{"formula": "AgPbFeF6", "sg": "P42nm", "xc": "r2SCAN+U shifted to the HSE06 gap", "onset of direct absorption at 1 per μm [eV]": 3.69, "calculated onset above band gap [eV]": 0.00, "onset of direct absorption at 10 per μm [eV]": 3.77, "direct absorption at 589 nm [per μm]": 0.00, "efficiency of an ideal solar cell 0.5 μm thick by direct absorption [%]": 0.6}
{"formula": "monoclinic Sm(SO4)(OH)", "sg": "P2_1/c, monoclinic", "xc": "r2SCAN shifted to the HSE06 gap", "remark": "4f levels left out", "onset of direct absorption at 1 per μm [eV]": 7.80, "calculated onset above band gap [eV]": 0.28, "onset of direct absorption at 10 per μm [eV]": 7.98, "direct absorption at 589 nm [per μm]": 0.00, "efficiency of an ideal solar cell 0.5 μm thick by direct absorption [%]": 0.0}
{"formula": "monoclinic Fr5ReO6", "sg": "C2/m, monoclinic", "xc": "r2SCAN shifted to the HSE06 gap", "onset of direct absorption at 1 per μm [eV]": 3.56, "calculated onset above band gap [eV]": 0.47, "onset of direct absorption at 10 per μm [eV]": 3.83, "direct absorption at 589 nm [per μm]": 0.00, "efficiency of an ideal solar cell 0.5 μm thick by direct absorption [%]": 1.1}
{"formula": "monoclinic NiF4", "sg": "C2/m, monoclinic", "xc": "r2SCAN+U+rVV10 shifted to the HSE06 gap", "onset of direct absorption at 1 per μm [eV]": 5.54, "calculated onset above band gap [eV]": 0.25, "onset of direct absorption at 10 per μm [eV]": 5.91, "direct absorption at 589 nm [per μm]": 0.00, "efficiency of an ideal solar cell 0.5 μm thick by direct absorption [%]": 0.0}
{"formula": "monoclinic SiO2", "sg": "C2/c, monoclinic", "xc": "r2SCAN shifted to the HSE06 gap", "onset of direct absorption at 1 per μm [eV]": 9.11, "calculated onset above band gap [eV]": 1.50, "onset of direct absorption at 10 per μm [eV]": 9.57, "direct absorption at 589 nm [per μm]": 0.00, "efficiency of an ideal solar cell 0.5 μm thick by direct absorption [%]": 0.0}
{"formula": "monoclinic Li3ScRh2O6", "sg": "C2/m, monoclinic", "xc": "r2SCAN shifted to the HSE06 gap", "onset of direct absorption at 1 per μm [eV]": 3.68, "calculated onset above band gap [eV]": 0.25, "onset of direct absorption at 10 per μm [eV]": 3.93, "direct absorption at 589 nm [per μm]": 0.00, "efficiency of an ideal solar cell 0.5 μm thick by direct absorption [%]": 0.6}
{"formula": "TlGaCr2O8", "sg": "P-3m1", "xc": "r2SCAN shifted to the HSE06 gap", "onset of direct absorption at 1 per μm [eV]": 3.99, "calculated onset above band gap [eV]": 0.10, "onset of direct absorption at 10 per μm [eV]": 4.09, "direct absorption at 589 nm [per μm]": 0.00, "efficiency of an ideal solar cell 0.5 μm thick by direct absorption [%]": 0.0}
{"formula": "monoclinic CuNb2O6", "sg": "P2_1/c, monoclinic", "xc": "r2SCAN shifted to the HSE06 gap", "onset of direct absorption at 1 per μm [eV]": 3.75, "calculated onset above band gap [eV]": 0.09, "onset of direct absorption at 10 per μm [eV]": 5.16, "direct absorption at 589 nm [per μm]": 0.00, "efficiency of an ideal solar cell 0.5 μm thick by direct absorption [%]": 0.4}